DFT results

[PBEsol+DMFT] MgYFe4 (F-43m): electronic heat capacity coefficient γ = 177.72 mJ/(mol K²)